We ran r2SCAN on a neutral Mg vacancy in MgIr2Sn2 (Pmmn) (30-atom cell, from the pure elements) and found that its formation energy E_f is 2.40 eV.
When ThOsH6 (R-3m) (at 2 GPa) is calculated with r2SCAN, the low-frequency dielectric constant is 42.5.
We ran r2SCAN on Ca4MgGa2 (R-3m) and found that its Ca 3d PDOS at E_F (states/eV/Ca atom) is 0.40, its Ga 4s PDOS at E_F (states/eV/Ga atom) is 0.003 and its Ga 4p PDOS at E_F (states/eV/Ga atom) is 1.25.
When CaZnVO4 (Imma) is calculated with SOGGA, the net magnetization is 0.14 μ_B/atom.
When n-type carriers in IrSbP (P2_1/c) is calculated with r²SCAN + SOC (remark: The undoped crystal's own electrons and holes change the coefficient by 10 μV/K or more up to 10¹⁸ per cm³ at 900 K, and the second set's often at heavier doping and lower temperature too. Those values hang on the gap, and on giving electrons and holes the same relaxation time. r2SCAN usually makes a gap too narrow. HSE06 gives these bands a gap of 1.39 eV), the Seebeck coefficient (1e+18 cm⁻³ doping, 300 K) is -612 μV/K, the Seebeck coefficient (1e+19 cm⁻³ doping, 300 K) is -415 μV/K, the Seebeck coefficient (1e+20 cm⁻³ doping, 300 K) is -225 μV/K and the Seebeck coefficient (1e+21 cm⁻³ doping, 300 K) is -95 μV/K.
We ran HSE06 on TlBa2Cu2AmO7 (Pmm2) and found that its computed E_g (direct) is 1.74 eV.
When the (100) facet of SnO2 (tin dioxide) (Pnma) (9.2 Å film) is calculated with HISS, the E_vac − E_VBM is 8.65 eV. When SnO2 (P42/mnm) is measured, the surface ionisation energy is 7.9 eV.
When TiO2(112) [I4_1/amd] grown on tetragonal In2S3(001) is calculated with r²SCAN+rVV10 with HSE06 band edges, the hole barrier from TiO2 into In2S3 is -1.83 eV and the electron barrier from In2S3 into TiO2 is -0.172 eV.
When CaPt3Si2 (C2/m) is calculated with r2SCAN, the bulk modulus K is 157 GPa.
When the (011) facet of GeB3 (Imma) (2 B termination above GeB3, from the bulk band edges) is calculated with HSE06, the surface electron affinity (EA) is 4.09 eV.
We ran r²SCAN with HSE06 band edges on a substitutional Cl impurity at the O site (ClO) in θ-alumina (site 4i at 0.16 0 0.61, in the growth that favours it most) (remark: further charges may be stable) and found that its ΔH_f (E_F = E_VBM + E_g/2) is 1.11 eV.
We ran r2SCAN on the (10-10) facet of Y4Ag2ZnAl (R-3m) (7.3 Å film) and found that its surface energy γ is 1.26 J/m².
When tetragonal Hf2Si(101)/orthorhombic MgGeN2(100) is calculated with r²SCAN+rVV10 with HSE06 band edges (remark: this method failed a lab check: a barrier's change between two metals on one substrate), the Schottky barrier Φ_n is 1.63 eV and the Schottky barrier Φ_p is 2.54 eV.
When RuB (I41md) is calculated with r2SCAN, the R(450 nm) is 51 %, the R(550 nm) is 50 %, the R(633 nm) is 47 % and the R(650 nm) is 47 %.
When ScIn(BO3)2 (R-3) is calculated with r²SCAN shifted to the HSE06 gap, the refractive index in the long-wavelength limit is 1.82, the electronic contribution to the dielectric constant is 3.31, the n at 589 nm is 1.84, the optical birefringence (λ → ∞) is 0.070, the Δn at 589 nm is 0.073 and the Abbe number is 51.
When VAlB4 (Immm) is calculated with r2SCAN, the elastic tensor component C44 is 140 GPa, the elastic tensor component C55 is 142 GPa and the elastic tensor component C66 is 237 GPa.
We ran r²SCAN + SOC on n-type carriers in Li4Sr3Ge2N6 (C2/m) and found that its maximum power factor divided by relaxation time at room temperature with a Seebeck coefficient magnitude of at least 100 μV/K is 9.1 ×10¹⁰ W/(m K² s).
When glassy ZrO2-TiO2-La2O3 (31.3 mol% TiO2 and 11.7 mol% La2O3, balance ZrO2) is calculated with r²SCAN+rVV10 (remark: a learned potential made the glass), the mass per unit volume is 5.302 g/cc, the elastic modulus (E) is 121.754 GPa, the average number of nearest neighbors per cation is 6.495, the mean nearest-neighbour bond distance is 2.189 angstrom and the formation energy is -3.614 eV atom⁻¹.
We ran r²SCAN+rVV10 on amorphous Al50Si30Y20 oxide (remark: a learned potential made the glass) and found that its specific heat capacity in the harmonic approximation at 100 K is 0.229 J g⁻¹ K⁻¹, its specific heat capacity in the harmonic approximation at 150 K is 0.367 J g⁻¹ K⁻¹, its specific heat capacity in the harmonic approximation at 200 K is 0.482 J g⁻¹ K⁻¹, its specific heat capacity in the harmonic approximation at 250 K is 0.576 J g⁻¹ K⁻¹, its specific heat capacity in the harmonic approximation at room temperature is 0.652 J g⁻¹ K⁻¹ and its specific heat capacity in the harmonic approximation at 400 K is 0.759 J g⁻¹ K⁻¹.
We ran HSE06 on the (010) facet of Y4TiO4Se4 (C2/m) (Se (out of Y4TiO4Se4) termination above Y4TiO4Se3 (out of Y4TiO4Se4) and Y4TiO4Se4, from the bulk band edges) and found that its E_vac − E_VBM is 6.03 eV.
We ran HSE06 + SOC on CdZnSe2 (R3m) and found that its intrinsic thermopower at 900 K with a scattering rate proportional to the density of states is -894 μV/K.
When the GaAs1−xPx (x = 0.125)–AlxGa1−xP (x = 0.9375) heterointerface on a (001) In0.1875Al0.8125P substrate is calculated with HSE06 + SOC, the electron barrier from GaAs0.875P0.125 into Al0.9375Ga0.0625P is -0.489 eV, the hole barrier from GaAs0.875P0.125 into Al0.9375Ga0.0625P is 1.042 eV, the computed bandgap of GaAs0.875P0.125 is 1.540 eV and the computed bandgap of Al0.9375Ga0.0625P is 2.093 eV.
When BaNiSn (P2_1/c) is calculated with r2SCAN, the absorptive part ε_2 of the interband dielectric function averaged from 800 to 2500 nm is 29.
We ran r²SCAN+rVV10 on the Cr(110)/MoO2(010) (tugarinovite structure) interface and found that its interface separation energy is 3.16 J/m², its work of adhesion (capped at twice the metal surface energy) is 3.16 J/m², its wetting angle θ is 90 ° and its equilibrium interfacial distance d_0 is 1.32 angstrom.